Calculated properties

P-42m AgIn5Se8(001) on I-42m Cu2CdGeSe4(001) by r2SCAN+rVV10 with HSE06 band edges => ΔEv (AgIn5Se8 relative to Cu2CdGeSe4) -1.05 eV, ΔEc (AgIn5Se8 relative to Cu2CdGeSe4) -0.699 eV
orthorhombic CaBr2(100)/tetragonal PdSe(110) by r2SCAN+rVV10 with HSE06 band edges => ΔEv (CaBr2 relative to PdSe) -1.81 eV, ΔEc (CaBr2 relative to PdSe) 3.16 eV
zircon-type YVO4(100)/cubic GeTe(111) by r2SCAN+rVV10 with HSE06 band edges => ΔEv (YVO4 relative to GeTe) -4.31 eV, ΔEc (YVO4 relative to GeTe) -0.141 eV
Fd-3m MgIn2S4(100) on P63mc GaN(11-20) by r2SCAN+rVV10 with HSE06 band edges => ΔEv (MgIn2S4 relative to GaN) -1.05 eV, ΔEc (MgIn2S4 relative to GaN) -1.52 eV
Fm-3m Li2O(111) on R-3 ZnSnF6(01-12) by r2SCAN+rVV10 with HSE06 band edges => ΔEv (Li2O relative to ZnSnF6) 5.41 eV, ΔEc (Li2O relative to ZnSnF6) 5.76 eV
cubic NaCl(100)/tetragonal SrMoO4(001) by r2SCAN+rVV10 with HSE06 band edges => ΔEv (NaCl relative to SrMoO4) 0.206 eV, ΔEc (NaCl relative to SrMoO4) 1.71 eV
cubic SrF2(111)/tetragonal K2PdCl4(100) by r2SCAN+rVV10 with HSE06 band edges => ΔEv (SrF2 relative to K2PdCl4) -3.33 eV, ΔEc (SrF2 relative to K2PdCl4) 2.69 eV
rhombohedral NaBiO3(0001)/cubic CdTe(111)A, fit 2 by r2SCAN+rVV10 with HSE06 band edges => ΔEv (NaBiO3 relative to CdTe) -3.13 eV, ΔEc (NaBiO3 relative to CdTe) -1.78 eV
F-43m BN(110) on P63/mmc WSe2(0001) by r2SCAN+rVV10 with HSE06 band edges => ΔEv (BN relative to WSe2) -2.93 eV, ΔEc (BN relative to WSe2) 1.45 eV
cubic AlP(110)/tetragonal CuAlSe2(110), fit 2 by HSE06 (remark: this method missed its lab check) => ΔEv (AlP relative to CuAlSe2) -0.34 eV, ΔEc (AlP relative to CuAlSe2) -0.38 eV
cubic CdSe(110)/cubic LaAlO3(110) by r2SCAN+rVV10 with HSE06 band edges => ΔEv (CdSe relative to LaAlO3) 1.99 eV, ΔEc (CdSe relative to LaAlO3) -1.49 eV
Fm-3m HgF2(111) on P63mc ZnO(0001)A by r2SCAN+rVV10 with HSE06 band edges => ΔEv (HgF2 relative to ZnO) -1.78 eV, ΔEc (HgF2 relative to ZnO) -1.81 eV
I-42d ZnGeAs2(100) on P-4m2 AlInP2(001) [zincblende (100)], fit 3 by r2SCAN+rVV10 (remark: not checked against measurements) => ΔEv (ZnGeAs2 relative to AlInP2) 0.72 eV, ΔEc (ZnGeAs2 relative to AlInP2) -0.49 eV
orthorhombic Si2N2O(100)/orthorhombic SnWO4(010) by r2SCAN+rVV10 with HSE06 band edges => ΔEv (Si2N2O relative to SnWO4) -2.74 eV, ΔEc (Si2N2O relative to SnWO4) 2.13 eV
Pnnm In4Se3(010) on Fm-3m PbF2(110) by r2SCAN+rVV10 with HSE06 band edges => ΔEv (In4Se3 relative to PbF2) 3.64 eV, ΔEc (In4Se3 relative to PbF2) -1.17 eV
tetragonal SrO2(001)/rhombohedral CaPdF6(11-20) by r2SCAN+rVV10 with HSE06 band edges => ΔEv (SrO2 relative to CaPdF6) 2.72 eV, ΔEc (SrO2 relative to CaPdF6) 2.99 eV
tetragonal CuInSe2(101)/TiO2(110) [P42/mnm] by r2SCAN+rVV10 with HSE06 band edges => ΔEv (CuInSe2 relative to TiO2) 2.51 eV, ΔEc (CuInSe2 relative to TiO2) -0.12 eV
tetragonal CdSnP2(100)/cubic GaAs(100), fit 2 by r2SCAN+rVV10 with HSE06 band edges (remark: not checked against measurements) => ΔEv (CdSnP2 relative to GaAs) -0.38 eV, ΔEc (CdSnP2 relative to GaAs) -0.49 eV
B1 MgO(100)/cubic CdTe(100) by r2SCAN+rVV10 with HSE06 band edges => ΔEv (MgO relative to CdTe) -2.10 eV, ΔEc (MgO relative to CdTe) 3.30 eV
cubic PbSe(100)/chalcopyrite-type CuPN2(101) by r2SCAN+rVV10 with HSE06 band edges => ΔEv (PbSe relative to CuPN2) 1.49 eV
tetragonal InGaP2(112) [zincblende (110)]/cubic Si(110), fit 2 by r2SCAN+rVV10 (remark: not checked against measurements) => ΔEv (InGaP2 relative to Si) -0.19 eV, ΔEc (InGaP2 relative to Si) 0.45 eV
P42/nmc HfO2(001) on R-3c InF3(10-14) by r2SCAN+rVV10 with HSE06 band edges => ΔEv (HfO2 relative to InF3) 1.93 eV, ΔEc (HfO2 relative to InF3) 1.80 eV
cubic BaSnO3(100)/hexagonal CdS(10-10) by r2SCAN+rVV10 with HSE06 band edges => ΔEv (BaSnO3 relative to CdS) -1.52 eV, ΔEc (BaSnO3 relative to CdS) -1.13 eV
monoclinic MnPS3(001)/cubic Si(111), fit 3 by r2SCAN+rVV10 with HSE06 band edges => ΔEv (MnPS3 relative to Si) -1.53 eV, ΔEc (MnPS3 relative to Si) 0.343 eV